Calculations on TiVIn (I4mm) with DFT-PBEsol (remark: another spin order may be lower) yield a total magnetic moment per formula unit of 0.78 μB.

With DFT-HSE06, we obtain for titanium(IV) oxide (P321, trigonal) a total magnetic moment per formula unit of 0.00 μB.

Calculations on zirconium monotelluride (P4/nmm, tetragonal) with DFT-PBE yield a total magnetic moment per formula unit of 0.00 μB.

With DFT-r2SCAN, we obtain for Fe3As (I4/mmm, tetragonal) a total magnetic moment per formula unit of 8.27 μB.

With SOGGA, we obtain for Mg2RuIrZn2 (Pm) a total magnetic moment per formula unit of 0.48 μB.

With DFT-r2SCAN, we obtain for Hf3AlC2 MAX phase (P6_3/mmc, hexagonal) a total magnetic moment per formula unit of 0.00 μB.

Calculations on SrTaNbO4 (Pmc21) with DFT-HSE06 yield a total magnetic moment per formula unit of 0.00 μB.

Calculations on dicopper telluride (P-3m1, trigonal) with r2SCAN+rVV10 yield a total magnetic moment per formula unit of 0.00 μB.